Calculated properties

compound	symmetry	functional	volume at 300 K with vibrations by r2SCAN [Å³ per atom]
Lu4Zr3O12	P-1	r2SCAN, at 300 K with vibrations	12.85
ordered NiTe₀.₅S₁.₅	R-3m	r2SCAN+rVV10, at 300 K with vibrations	18.50